Simulation summary

Crystal & Symmetry & Theory & Result \\
\hline
monoclinic V₄Mn₂Ba₃O₁₄F₂ & C2/m & r²SCAN+U & magnetic moment 0.00 μB/atom \\
C14H12Ag2N2O4 & C2/c & r²SCAN+rVV10 & computed band gap 2.11 eV \\